Simulation summary

Q: What does r2SCAN give for TlNbF6 [Fm-3m]?
A: The modulus of elasticity in shear is 3.8 GPa and the modulus of elasticity in tension is 10.5 GPa.